DFT results

SevenNet-l3i5 (machine-learned potential) gives orthorhombic scandium gallium nitride (Sc3GaN4) in Cmmm a unit cell volume of 179.5 Å³ and a number of formula units Z of 2.